formula, space group, functional, result
AsKSnTe3, P21/m, r²SCAN+rVV10, Te 5p orbital occupancy per atom 4.4; normalized first moment of the occupied Te 5p projected density of states about the VBM -2.78 eV
Sr2FeAlO6, P4/mmm, r²SCAN+U, Fe 3d orbital occupancy per atom 5.6; normalized first moment of the occupied Fe 3d projected density of states about E_F -5.76 eV; Al 3p orbital occupancy per atom 0.7; normalized first moment of the occupied Al 3p projected density of states about E_F -3.83 eV; O 2p orbital occupancy per atom 5.1; normalized first moment of the occupied O 2p projected density of states about E_F -2.31 eV
RbSnP, P63mc, r²SCAN+rVV10, Rb 4p orbital occupancy per atom 6.0; normalized first moment of the occupied Rb 4p projected density of states about the VBM -12.23 eV; Sn 5s orbital occupancy per atom 1.6; normalized first moment of the occupied Sn 5s projected density of states about the VBM -6.65 eV; Sn 5p orbital occupancy per atom 2.4; P 3p orbital occupancy per atom 3.9
BiGeO6Sb, P-31c, r2SCAN, Bi 6s orbital occupancy per atom 1.9; normalized first moment of the occupied Bi 6s projected density of states about the VBM -8.41 eV; Bi 6p orbital occupancy per atom 1.2; normalized first moment of the occupied Bi 6p projected density of states about the VBM -4.29 eV; Ge 4s orbital occupancy per atom 0.6; normalized first moment of the occupied Ge 4s projected density of states about the VBM -8.15 eV
vacancy-ordered double perovskite Cl6Cs2Nb, -, r²SCAN+rVV10, Cs 5p orbital occupancy per atom 6.0; normalized first moment of the occupied Cs 5p projected density of states about the VBM -8.16 eV; Nb 4d orbital occupancy per atom 3.5; Cl 3p orbital occupancy per atom 5.5; normalized first moment of the occupied Cl 3p projected density of states about the VBM -3.77 eV
Ag3Al2Sr, Cmcm, r2SCAN, Ag 4d orbital occupancy per atom 9.8; normalized first moment of the occupied Ag 4d projected density of states about E_F -5.44 eV; Al 3p orbital occupancy per atom 2.8; normalized first moment of the occupied Al 3p projected density of states about E_F -2.99 eV
Cl4HgTlV, P21/m, r²SCAN+U+rVV10, Tl 6s orbital occupancy per atom 2.0; normalized first moment of the occupied Tl 6s projected density of states about the VBM -4.27 eV; Tl 6p orbital occupancy per atom 0.8; Hg 5d orbital occupancy per atom 10; normalized first moment of the occupied Hg 5d projected density of states about the VBM -4.60 eV; V 3d orbital occupancy per atom 3.4
GaRh2O6, P42/mnm, r2SCAN, O 2p orbital occupancy per atom 4.8; normalized first moment of the occupied O 2p projected density of states about E_F -3.76 eV
Rb3KNp2Te6, C2/m, r²SCAN+rVV10, Rb 4p orbital occupancy per atom 6.0; normalized first moment of the occupied Rb 4p projected density of states about the VBM -11.07 eV; K 3p orbital occupancy per atom 6.0; normalized first moment of the occupied K 3p projected density of states about the VBM -13.16 eV; Np 6d orbital occupancy per atom 2.3; Np 5f orbital occupancy per atom 4.0
In3LaRh, Pnma, r2SCAN, La 5d orbital occupancy per atom 2.1; normalized first moment of the occupied La 5d projected density of states about E_F -2.08 eV; La 4f orbital occupancy per atom 0.2; normalized first moment of the occupied La 4f projected density of states about E_F -1.28 eV; Rh 4d orbital occupancy per atom 8.4; normalized first moment of the occupied Rh 4d projected density of states about E_F -2.29 eV
K4Pa3SnO12, Im-3m, r2SCAN, Sn 5s orbital occupancy per atom 0.7; normalized first moment of the occupied Sn 5s projected density of states about E_F -5.73 eV; Sn 5p orbital occupancy per atom 0.9; normalized first moment of the occupied Sn 5p projected density of states about E_F -2.95 eV; O 2p orbital occupancy per atom 4.7; normalized first moment of the occupied O 2p projected density of states about E_F -1.62 eV
TaNi7As2, I4/mmm, r2SCAN, As 4p orbital occupancy per atom 3.9; normalized first moment of the occupied As 4p projected density of states about E_F -5.30 eV
Ga3Nb2Ni, P63/mmc, r2SCAN, Ga 4p orbital occupancy per atom 2.3; normalized first moment of the occupied Ga 4p projected density of states about E_F -4.09 eV
Ag2Al2S3Se, C2, r2SCAN, Ag 4d orbital occupancy per atom 9.9; normalized first moment of the occupied Ag 4d projected density of states about the VBM -2.70 eV; Al 3p orbital occupancy per atom 1.6; Se 4p orbital occupancy per atom 4.8; normalized first moment of the occupied Se 4p projected density of states about the VBM -2.44 eV; S 3p orbital occupancy per atom 4.9
F11Ir2Tl, Ibam, r2SCAN, F 2p orbital occupancy per atom 5.5; normalized first moment of the occupied F 2p projected density of states about the VBM -4.45 eV
Tb2Pd2Sn, P4/mbm, r2SCAN, Tb 5d orbital occupancy per atom 2.1; normalized first moment of the occupied Tb 5d projected density of states about E_F -2.63 eV; Pd 4d orbital occupancy per atom 9.3; normalized first moment of the occupied Pd 4d projected density of states about E_F -3.51 eV; Sn 5s orbital occupancy per atom 1.4; normalized first moment of the occupied Sn 5s projected density of states about E_F -7.57 eV
BaTiTe3, C2221, r²SCAN+rVV10, Ba 5p orbital occupancy per atom 6.0; normalized first moment of the occupied Ba 5p projected density of states about E_F -14.10 eV; Ti 3d orbital occupancy per atom 2.8; normalized first moment of the occupied Ti 3d projected density of states about E_F -2.29 eV; Te 5s orbital occupancy per atom 1.8; normalized first moment of the occupied Te 5s projected density of states about E_F -10.99 eV
HfSe4Ta, P2/m, r²SCAN+rVV10, Hf 5d orbital occupancy per atom 2.8; Ta 5d orbital occupancy per atom 3.7; Se 4p orbital occupancy per atom 4.4; normalized first moment of the occupied Se 4p projected density of states about E_F -3.57 eV
CaLaRh2Al, Imm2, r2SCAN, La 5d orbital occupancy per atom 2.2; normalized first moment of the occupied La 5d projected density of states about E_F -2.22 eV; La 4f orbital occupancy per atom 0.2; normalized first moment of the occupied La 4f projected density of states about E_F -1.73 eV; Rh 4d orbital occupancy per atom 8.6; normalized first moment of the occupied Rh 4d projected density of states about E_F -2.27 eV
MgRhAs, P-62m, r2SCAN, Rh 4d orbital occupancy per atom 8.4; normalized first moment of the occupied Rh 4d projected density of states about E_F -2.90 eV; As 4s orbital occupancy per atom 1.7; normalized first moment of the occupied As 4s projected density of states about E_F -12.20 eV; As 4p orbital occupancy per atom 4.2; normalized first moment of the occupied As 4p projected density of states about E_F -4.32 eV
Cr2MnTe6, C2/m, r²SCAN+rVV10, Mn 3d orbital occupancy per atom 5.5; normalized first moment of the occupied Mn 3d projected density of states about E_F -3.26 eV; Cr 3d orbital occupancy per atom 4.9; normalized first moment of the occupied Cr 3d projected density of states about E_F -1.90 eV; Te 5s orbital occupancy per atom 1.9; normalized first moment of the occupied Te 5s projected density of states about E_F -11.02 eV
S4Sc5Se, R-3m, r2SCAN, Sc 3d orbital occupancy per atom 2.0; normalized first moment of the occupied Sc 3d projected density of states about E_F -3.56 eV; Se 4p orbital occupancy per atom 4.8; normalized first moment of the occupied Se 4p projected density of states about E_F -5.04 eV; S 3p orbital occupancy per atom 4.8; normalized first moment of the occupied S 3p projected density of states about E_F -5.72 eV
In3Ga, P4/mmm, r2SCAN, Ga 4p orbital occupancy per atom 1.7; normalized first moment of the occupied Ga 4p projected density of states about E_F -3.77 eV
Au6MgZn8, R-3, r2SCAN, Au 5d orbital occupancy per atom 9.8; normalized first moment of the occupied Au 5d projected density of states about E_F -5.13 eV; Zn 3d orbital occupancy per atom 10; normalized first moment of the occupied Zn 3d projected density of states about E_F -7.46 eV